Simulation summary

## InAlS2 (R-3m)
optB88-vdW results
unit cell volume (hexagonal axes): 256.1 Å³
number of formula units Z: 3

## Sn2Ge5Si5 (P3m1)
GFN1-xTB (tight binding) results
unit cell volume (12 atoms): 296.1 Å³

## MoAl (Pmma)
OFR2 results
unit cell volume: 60.02 Å³
number of atoms in the cell: 4

## Rb3TaO4 (Pmmn)
r2SCAN meta-GGA results
unit cell volume (Z = 2): 358.1 Å³

## Zr7TiPd16Ga8 (Fm-3m)
r2SCAN meta-GGA results
unit cell volume: 2085 Å³
number of atoms in the cell: 128
volume per atom: 16.29 Å³

## Hf2ZrTaSe2Te6 (P1)
optB88-vdW results
unit cell volume: 355.3 Å³
number of formula units Z: 1
volume per atom: 29.61 Å³

## AgSn2As3 (Cc)
DFT-LDA results
unit cell volume (24 atoms): 636.6 Å³
volume per atom: 26.53 Å³

## SrScGe (I4/mmm)
r2SCAN meta-GGA results
unit cell volume (Z = 4): 328.7 Å³